- Mg16SnTe18 (space group P3, No. 143): r2SCAN+rVV10 unit-cell volume 1186 Å³, number of atoms in the cell 35, volume per atom 33.89 Å³
- BeAl2Se4 (space group I-4, No. 82): DFT (r2SCAN) unit-cell volume (Z = 2) 313.8 Å³